Calculated properties

* ZrMg$_{2}$O$_{4}$ (#12): r2SCAN upper limit of the phonon spectrum 754 cm⁻¹, highest zone-center longitudinal optical phonon frequency 750 cm⁻¹, centroid of the phonon DOS 384 cm⁻¹, Debye temperature θ$_{D}$ from the average phonon frequency 736 K, widest phononic band gap 0 cm⁻¹, zero-point energy 71.4 meV atom⁻¹